Simulation summary

| Crystal | Space group | Functional | Remark | Result |
|---|---|---|---|---|
| Mn$_6$RuPdN$_2$ | P4/mmm | PBEsol | doubtful; another spin order may be lower | net moment per formula unit 11.76 μB |
| CsCoF$_4$ | P$\bar{1}$ | r2SCAN+U | - | total spin moment 0.00 μB/formula unit |